Calculated properties

crystal  symmetry  system  method  remark  result  experimental value
ErRe₂  P6₃/mmc, #194  -  r²SCAN  -  shear modulus 60.2 GPa; Young's modulus 166 GPa; Poisson ratio 0.38; density 16.4 g/cm³; hydrostatic bulk modulus 222 GPa; universal anisotropy index 0.39  -
ZnTi(BO3)2  P21/c  O vacancy, site 4e at 0.06 0.67 0.9  r2SCAN with HSE06 band edges  further charges may be stable  unpaired electrons (charge +2) 0.00; unpaired electrons (charge +1) 1; unpaired electrons (charge 0) 0.00  -
LiTlSeO₄  P6₃, #173  -  r2SCAN shifted to the HSE06 gap  -  onset of direct absorption at 1 per μm 5.49 eV; theoretical onset above band gap 0.10 eV; onset of direct absorption at 10 per μm 5.57 eV; direct absorption at 589 nm 0.00 per μm; efficiency of an ideal solar cell 0.5 μm thick by direct absorption 0.0 %  -
K₃AsSe₃  P2₁3, #198  -  derived from AMSET without the carriers' screening of phonons (r2SCAN's bands fitted to HSE06's, with spin-orbit coupling), and from the phonons' Boltzmann equation (r2SCAN+rVV10)  -  peak figure of merit with holes at 600 K for the lattice scaled from 300 K 0.085  -
Hf₅FeZn₄  P4/mmm, #123  -  r²SCAN  -  field gradient Vzz (Fe) -0.42 ×10²¹ V/m²; field gradient's asymmetry (Fe) 0.00  -
(111)-oriented TiTa₃N₄ surface  Pm-3m, #221  outermost layer 4 N, subsurface TiTa₃ and, on the other side, outermost layer TiTa₃, subsurface 4 N  r²SCAN  -  mean surface energy 2.13 J/m²; mean tensile surface stress averaged over directions 1.1 N/m  -
H₆AlO₄I  C2/c, #15  selenium incorporated on the iodine sublattice, 1-in-4 replacement  DD-r2SCANH  -  theoretical gap between filled and empty levels 3.973 eV; net spin moment of the cell 1 μB; largest spin moment on one atom 0.531 μB  -
ordered ZrZnGa₀.₅Al₀.₅  P-6m2, #187  -  optPBE-vdW  -  density of states within about 0.2 eV of the Fermi level 0.393 states/eV per atom  -
Dy₂Cu(SO₄)₂(TeO₃)₂  P-1, #2  -  r2SCAN+U  -  field gradient Vzz (S) -1.79 ×10²¹ V/m²; field gradient's asymmetry (S) 0.92; quadrupole coupling size (S) 3.00 MHz; highest NQR line (S) 1.70 MHz  -
CsSc(SO₄)₂  P-3m1, #164  -  r²SCAN  -  energy above hull 8 meV/atom; cohesive energy 5.00 eV/atom; density 2.99 g/cm³  CsSc(SO4)2 (trigonal, anhydrous alum type, P321): density = 3.065 g/cm³ (293 K, pycnometry)
cubic strontium titanate (110) on tetragonal tin dioxide (110)  -  -  r2SCAN+rVV10  -  work of separation 1.07 J/m²; shortest distance across 2.03 Å; interface dipole -1.05 eV  -
Fe3Rh5  Cmmm  -  r²SCAN  -  mean Bader charge (Fe) 0.73 e; mean Bader charge (Rh) -0.44 e  -
Mg₃NbRh₄  I4/mmm, #139  -  r²SCAN  -  interband ε2 (0.5 eV) 64; interband ε2 (0.75 eV) 44; interband ε2 (1 eV) 41; interband ε2 (1.25 eV) 30; interband ε2 (1.5 eV) 29; interband ε2 (2 eV) 21  -
(011)-oriented Ba₃TaAs₃O surface  Pnma, #62  outermost layer BaAs, subsurface BaAs and TaO  r2SCAN+rVV10  -  filled surface states above valence top 0.19 eV; tensile surface stress averaged over directions 0.7 N/m  -
C17H14S  P-1  -  HSE  -  theoretical band gap 4.00 eV  -
SrAg₂InS₄  I-42m, #121  -  r²SCAN  -  daylight through a 10 nm film 75 %; width of hyperbolic range 0.66 eV; mean interband ε2 from 800 to 2500 nm 1.0  -
In₃Sn₄Bi  Pmn2₁, #31  -  r²SCAN  -  electrons per atom (filled shells, Sn 5p) 2.4; band centre from the Fermi level (filled shells, Sn 5p) -2.89 eV; electrons per atom (filled shells, Bi 6s) 1.8; band centre from the Fermi level (filled shells, Bi 6s) -10.79 eV; electrons per atom (filled shells, Bi 6p) 3.1; band centre from the Fermi level (filled shells, Bi 6p) -2.81 eV  -
ordered Rb₃Au₂Br₀.₅Cl₀.₅  I4/mmm, #139  -  BEEF-vdW  -  elastic Debye temperature 114.9 K  -
CaTiS₃  Pnma, #62  electron transport  r2SCAN+SOC  The undoped crystal's own electrons and holes change the coefficient by 10 μV/K or more up to 10¹⁸ per cm³ at 600 K and up to 10¹⁹ at 900 K, and the second set's often at heavier doping and lower temperature too. Those values hang on the gap, and on giving electrons and holes the same relaxation time. r2SCAN usually makes a gap too narrow. HSE06 gives these bands a gap of 1.00 eV  Seebeck coefficient at 900 K (doping 1e+18 per cm³) -114 μV/K; Seebeck coefficient at 900 K (doping 1e+19 per cm³) -339 μV/K; Seebeck coefficient at 900 K (doping 1e+20 per cm³) -314 μV/K; Seebeck coefficient at 900 K (doping 1e+21 per cm³) -133 μV/K  -
Pm-3m NdZn(111) on P63/mmc Co(0001), fit 2  -  -  r2SCAN+rVV10  -  work of separation 2.99 J/m²; shortest distance across 2.41 Å; contact potential -1.59 eV  -
SrIr₂P₂  P3₂21, #154  evaluated at temperature T = 600 K  r²SCAN  -  median free path (heat carriers) 29 nm; median speed (heat carriers) 2.3 km/s; median lifetime (heat carriers) 12 ps  -
Y₄NiTe₃  Cmmm, #65  -  r2SCAN+rVV10  -  nearest neighbours (Y–Ni) 2.74 Å; nearest neighbours (Y–Te) 3.04 Å  -
zincite (ZnO)  -  lithium incorporated on the zinc sublattice complexed with tin incorporated on the zinc sublattice  HSE  Li_Zn probably holds its hole too weakly here  binding energy (positive if they attract) (Fermi level at mid-gap) 1.11 eV; binding energy (positive if they attract) (Fermi level at the conduction band's bottom) 0.89 eV  -
SiSF₈  R3m, #160  -  HSE06+D3  -  magnetic moment 0.00 μB per atom  -
YMnSi  P4/nmm  (102) surface, ending in Si over Y and Mn  r²SCAN  -  tensile surface stress averaged over directions 0.6 N/m  -
TaNb₂Mn₉  R-3m, #166  -  r²SCAN  -  volume 14.3 Å³ per atom  -
RbK4F5  C2/m  -  GGA-PBEsol  -  shear modulus (Hill average) 17.13 GPa; Young's modulus (Hill average) 43.59 GPa; Poisson's ratio (Hill average) 0.272; longitudinal speed of sound in a polycrystal 4.351 km/s; transverse speed of sound in a polycrystal 2.435 km/s  -
PaPdPN  P4/nmm  -  r²SCAN  -  resistivity times mean free path along worst axis 61.9 ×10⁻¹⁶ Ω m²  -
(112)-oriented EuPtAs surface  I4₁md, #109  outermost layer Pt, subsurface Eu and, on the other side, outermost layer As, subsurface Eu  r²SCAN  -  mean surface energy 0.88 J/m²; mean tensile surface stress averaged over directions 0.7 N/m  -
Ca2MgPuO6  P21/c  -  r2SCAN+U  -  magnetic moment 0.20 μB per atom  -
ordered Cs₀.₅Rb₂.₅AuBr₂  C2/m, #12  -  r²SCAN  -  static dielectric constant 5.3  -
AgGa₂Sn  C2/c, #15  -  r²SCAN  -  permittivity at 633 nm (ε1) -30; permittivity at 633 nm (ε2) 24  -